Calculated properties

Zr2CuAl (P4/mmm); HSE06; DOS near EF (about ±0.2 eV) 0.404 states/eV per atom; average Fermi velocity 5.866 10⁵ m/s